Calculated properties

Zr$_3$Ti$_2$NbN$_6$ [P3m1]; r2SCAN+SOC; density of states within about 0.4 eV of the Fermi energy 0.382 states/eV per atom
CoSn2 [I4/mcm], Ti substituting for Sn, 1 in 16; r2SCAN+SOC; density of states within about 0.4 eV of the Fermi energy 0.524 states/eV per atom